At the r2SCAN with HSE06 band edges level, N on O's site in BiTa7O19 (P-6c2) (site 12l at 0.1 0.38 0.06) (remark: further charges may be stable) shows a transition level above valence band (+3/+2) of 1.20 eV, a transition level below conduction band (+3/+2) of 3.22 eV, a transition level above valence band (+2/-1) of 1.62 eV and a transition level below conduction band (+2/-1) of 2.79 eV.